Task: estimate the HSE06 result for Nb8AsP7 (Cmm2) (at a pressure of 6 GPa).
Answer: atomic volume 15 Å3/atom